Simulation summary

According to r2SCAN+rVV10, monoclinic RbTlSiS3 [C2/m] has an energy above the convex hull of 0.0 meV per atom, an E_coh per atom of 3.89 eV per atom, a crystal density of 4.14 g/cm3 and a heat of formation with spin-orbit effects included of -0.990 eV per atom. According to DFT-PBEsol, As_S (site 1 of 5) in monoclinic Cd5ZnS5Se [Cm] (10% As) (remark: doubtful) has a total spin moment ms of the cell of 0.222 μ_B and a maximum local spin moment of 0.062 μ_B. According to DFT (r2SCAN), the (100) facet of monoclinic LaAuO3 [P2_1/m] (7.6 Å film) has a calculated bandgap of 2.00 eV. At the DFT (r2SCAN) level, SrYNi2P2 [P63/mmc] shows a Bader partial charge averaged over Sr sites of 1.37 e, a Bader partial charge averaged over Y sites of 1.80 e, a Bader partial charge averaged over Ni sites of -0.36 e and a Bader partial charge averaged over P sites of -1.23 e.